Ti4Co5Ni in P4/mmm; r²SCAN; magnetic moment per formula unit 5.52 μB
Co16Fe7LiPSn7 in No. 216; r²SCAN; magnetic moment per formula unit 42.00 μB
LuOsTe4Tm4 in No. 2; r²SCAN+rVV10 (remark: 4f moments left out); magnetic moment per formula unit 0.00 μB
B4Fe3Mn in No. 15; HSE (remark: another spin order may be lower); magnetic moment per formula unit 9.72 μB
Ta3V4C5As3 in P3m1; r²SCAN; magnetic moment per formula unit 0.00 μB
CuN4S8Ti8 in No. 166; r²SCAN; magnetic moment per formula unit 0.00 μB
Ba2CrS6V in No. 164; GGA-PBEsol (remark: another spin order may be lower); magnetic moment per formula unit 2.53 μB
CsNaMnAs2O6 in P21/c; r²SCAN+U; magnetic moment per formula unit 0.00 μB
AgAuH2O2 in No. 2; r²SCAN+rVV10; magnetic moment per formula unit 0.00 μB
LiScTl in No. 187; r²SCAN; magnetic moment per formula unit 0.00 μB
Li2MnO8Ta3 in No. 160; GGA-PBE (remark: another spin order may be lower); magnetic moment per formula unit 4.20 μB
BeF3H4N in No. 14; r²SCAN+D3; magnetic moment per formula unit 0.00 μB
NaSbAsF7 in P1; r²SCAN; magnetic moment per formula unit 0.00 μB
LaNSZn in No. 36; HSE; magnetic moment per formula unit 0.00 μB
IrCoNi2Si2 in P4mm; r²SCAN+SOC (remark: another spin order may be lower); magnetic moment per formula unit 1.49 μB
NaO9Sr2Ta3 in No. 164; r²SCAN; magnetic moment per formula unit 0.00 μB